crystal & space group & theory & result \\
\hline
NiAg4Al5 & P4/mmm & r2SCAN & conventional cell volume 154.4 Å³; number of atoms in the cell 10 \\
Nb2Ga & I4/mmm & PET-OMAD-S (machine-learned potential) & conventional cell volume (Z = 2) 101.0 Å³ \\
tetragonal LiC & I4$_{1}$/acd & PBEsol & conventional cell volume 367.7 Å³; number of atoms in the cell 32 \\
tetragonal BaNi$_{2}$As$_{2}$ & - & PET-OMat-S (machine-learned potential) & conventional cell volume (10 atoms) 203.2 Å³; volume per atom 20.32 Å³ \\
rhombohedral Rh$_{4}$As$_{4}$Te$_{3}$Se & R3 & HSE06 & conventional cell volume (hexagonal axes) 681.8 Å³; number of formula units Z 3; volume per atom 18.94 Å³ \\
cubic ordered Mg$_{0.75}$Zn$_{0.25}$S & P$\bar{4}$3m & r2SCAN & conventional cell volume (8 atoms) 174.5 Å³ \\
trigonal Au$_{3}$In$_{3}$BiSb$_{2}$ & P3m1 & PET-MAD-S 1.6 (machine-learned potential) & conventional cell volume (Z = 1) 230.4 Å³ \\
LiAlS2 & I-42d & r2SCAN & conventional cell volume 316.6 Å³; number of atoms in the cell 16 \\
tetragonal SrSn$_{4}$ & I4/mmm & PET-MAD-S 1.6 (machine-learned potential) & conventional cell volume 318.1 Å³; number of atoms in the cell 10; volume per atom 31.81 Å³ \\
orthorhombic Al$_{5}$As$_{3}$O$_{3}$ & Pmm2 & r2SCAN & conventional cell volume (Z = 1) 210.7 Å³ \\
stannite copper cadmium germanium selenide & I$\bar{4}$2m & r2SCAN & conventional cell volume 369.3 Å³; number of formula units Z 2; volume per atom 23.08 Å³ \\
FeB-type HfSi & Pnma & r2SCAN & conventional cell volume 135.4 Å³; number of atoms in the cell 8; volume per atom 16.92 Å³ \\
tetragonal LaAgZnGa$_{2}$ & I$\bar{4}$m2 & HSE06 & conventional cell volume (10 atoms) 206.3 Å³ \\
SiGe2N4 & P21/m & PBEsol & conventional cell volume 166.0 Å³; number of atoms in the cell 14 \\
Sr8Ni8O23 & P63/mmc & r²SCAN+U & conventional cell volume 950.8 Å³; number of atoms in the cell 78; volume per atom 12.19 Å³ \\
orthorhombic Ta$_{5}$Nb$_{2}$Te & Pmmm & r2SCAN & conventional cell volume (8 atoms) 147.6 Å³ \\